Calculated properties

YB (P21/m) by PBEsol -> cell volume (Z = 2) 71.14 Å³
NbCo2Ge (Fm-3m) by LDA -> unit cell volume (16 atoms) 197.6 Å³